[r2SCAN+rVV10 and r2SCAN] trigonal cesium tellurite (Cs₂TeO₃) in P321: electron Frohlich coupling = 6.24, mean longitudinal polar phonon = 24 meV
[r2SCAN+U+rVV10 shifted to the HSE06 gap] Co(OH)2 in C2/m: onset of direct absorption at 1 per μm = 4.75 eV, calculated onset above band gap = 0.43 eV, onset of direct absorption at 10 per μm = 5.98 eV, direct absorption at 589 nm = 0.00 per μm, efficiency of an ideal solar cell 0.5 μm thick by direct absorption = 0.0 %
[MACE-MPA-0+D3(BJ) (machine-learned potential)] monoclinic lanthanum dititanate (La₂Ti₂O₇) in C2/m: formation energy = -3.48 eV/atom
[r2SCAN meta-GGA] orthorhombic Y₂MnB₁₀ in Pbam: nearest neighbours (B–B) = 1.66 Å, nearest neighbours (Mn–B) = 2.11 Å, nearest neighbours (Y–B) = 2.86 Å
[r2SCAN+rVV10] rhombohedral NaGeP in R3m: formation energy = -0.36 eV/atom
[r2SCAN+rVV10] monoclinic NH₄Zn(NH₃)PO₄ in P2₁/c: bulk modulus = 36 GPa
[r2SCAN meta-GGA] Rb2BiInTe4 in I-42m: r2SCAN gap without the coupling = 0.87 eV
[DD-RSH-CAM] orthorhombic LiZn(CO₃)(OH) in Pmn2₁, point defect Va_O, Wyckoff position 2a (0, 0.53, 0.94) (remark: further charges may be stable): transition level above valence band (+2/0) = 4.16 eV, transition level below conduction band (+2/0) = 4.87 eV
[r2SCAN meta-GGA] tetragonal BaMgPt₂Zn in I4̄m2: interband ε2 (3 eV) = 11, interband ε2 (5 eV) = 4.2
[DFT-LDA] monoclinic MgO₄ in P2/m: lowest optical phonon at the zone centre (negative if imaginary) = 26.18 cm⁻¹
[r2SCAN meta-GGA] tetragonal ZrRu₃Al₂ in P4/mmm: unscreened plasma energy of free electrons = 5.82 eV, least unscreened plasma energy over polarisations = 5.64 eV, lowest plasmon = 21.41 eV, sunlight absorbed by an opaque piece = 45 %, daylight through a 10 nm film = 32 %, width of hyperbolic range = 0.00 eV
[r2SCAN meta-GGA] tetragonal La₂Zn₂SbAsO₂(102) surface in P4mm, O-terminated, with Zn and Sb beneath, from the bulk band edges: surface electron affinity = 3.13 eV
[r2SCAN meta-GGA] Au3Zn7 in C2/m: states at the Fermi level = 0.23 per eV per atom
[r2SCAN meta-GGA] rhombohedral Ba₃Ir₂O₉ in R3̄c: mean Bader basin volume (Ba) = 22.4 Å³, mean Bader basin volume (Ir) = 10.7 Å³, mean Bader basin volume (O) = 12.8 Å³
[r2SCAN+rVV10 shifted to the HSE06 gap] AgH2Cl4 in P-1: refractive index at long wavelengths = 2.09, electronic permittivity = 4.39, refractive index at 589 nm = 1.52, birefringence at long wavelengths = 0.761, birefringence at 589 nm = 0.913, onset of direct absorption at 1 per μm = 1.64 eV
[r2SCAN meta-GGA] hexagonal CaRh₃ZnGa in P6̄m2: interband ε2 (0.5 eV) = 51, interband ε2 (0.75 eV) = 70, interband ε2 (1 eV) = 62, interband ε2 (1.25 eV) = 36, interband ε2 (1.5 eV) = 28, interband ε2 (2 eV) = 14